First-principles data

BaNiO3-type TiBaSe₃
functional: r2SCAN+rVV10
states at the Fermi level per eV per atom of its element (Ba 5d): 0.026
states at the Fermi level per eV per atom of its element (Ti 3d): 0.32
states at the Fermi level per eV per atom of its element (Se 4p): 0.25

Cu₂AgTlF₈ [I422]
functional: r2SCAN meta-GGA
electron density of states mass: 0.64 m_e
effective density of conduction states at 300 K: 1.3e+19 per cm³
distance to the next conduction band of its spin: 0.33 eV
hole mass: 49 m_e
hole density of states mass: 24 m_e
effective density of valence states at 300 K: 2.9e+21 per cm³

Bi2MnF12 [P1], at 300 K
functional: r2SCAN+U
cubic forces at classical thermal displacements percent of harmonic: 18
four phonon percent of heat carrying phonons scattering: 24
tunnelling percent of conductivity: 43

Fe_Al or Fe_Ga at the Al₀.₅Ga₀.₅As/GaAs(001) interface, 1.56 × 10¹⁴ atoms per square centimeter
functional: r2SCAN meta-GGA
segregation energy (from the interior of GaAs): 0.00 eV
segregation energy (from the interior of Al0.5Ga0.5As): -0.01 eV
partition energy (inside Al0.5Ga0.5As less inside GaAs): 0.01 eV
shift of the band offsets (Al0.5Ga0.5As less GaAs): 0.03 eV

Na₃TeO₄Cl [P4̄3m]
functional: MACE-MPA-0 (machine-learned potential)
longitudinal speed of sound in a polycrystal: 3.529 km/s
transverse speed of sound in a polycrystal: 1.452 km/s
elastic Debye temperature: 185.6 K

Zr2Pd2AlSb [I-42d], holes
functional: HSE06 + SOC
Seebeck coefficient at 300 K (doping 1e+18 per cm³): 679 μV/K
Seebeck coefficient at 300 K (doping 1e+19 per cm³): 481 μV/K
Seebeck coefficient at 300 K (doping 1e+20 per cm³): 287 μV/K
Seebeck coefficient at 300 K (doping 1e+21 per cm³): 117 μV/K

SnZnSi₄O₁₀ [P4/ncc]
functional: HSE06 hybrid DFT
theoretical band gap: 4.18 eV

Y2Ru2Ga [Immm]
functional: r2SCAN meta-GGA
field gradient Vzz (Y): -7.79 ×10²¹ V/m²
field gradient's asymmetry (Y): 0.38
field gradient Vzz (Ru): -8.08 ×10²¹ V/m²
field gradient's asymmetry (Ru): 0.21
quadrupole coupling size (Ru): 89.9 MHz
highest NQR line (Ru): 26.7 MHz

Nowotny–Juza ZnLiP
functional: r2SCAN meta-GGA
powder d: 41.5 pm/V
largest d with pump and harmonic polarised alike: 56.7 pm/V
refractive index: 2.961
Miller ratio: 0.088 pm/V

NH₄ScAs₂O₇ [P2₁/c], Mg_Sc
functional: r2SCAN with HSE06 band edges
remark: further charges may be stable; The perfect crystal gains by a distortion that a defect or a carrier set off in another calculation, so it is probably unstable at 0 K, and these numbers are for the undistorted form
zero phonon line (electron capture at charge 0): 4.17 eV
relaxation energy (electron capture at charge 0): 1.37 eV
mean phonon energy (electron capture at charge 0): 75 meV
lower bound on the Huang Rhys factor (electron capture at charge 0): 18.4
classical barrier to nonradiative capture (electron capture at charge 0): 1.43 eV
emission peak if radiative (electron capture at charge 0): 2.80 eV

SnBa₄Sb [I4₁/amd]
functional: r2SCAN meta-GGA
states at the Fermi level per eV per atom of its element (Ba 5d): 0.40
states at the Fermi level per eV per atom of its element (Sn 5s): 0.031
states at the Fermi level per eV per atom of its element (Sn 5p): 0.083
states at the Fermi level per eV per atom of its element (Sb 5s): 0.025
states at the Fermi level per eV per atom of its element (Sb 5p): 0.034

Sc6C2AsSe3 [C2/m]
functional: r2SCAN meta-GGA
states at the Fermi level: 0.22 per eV per atom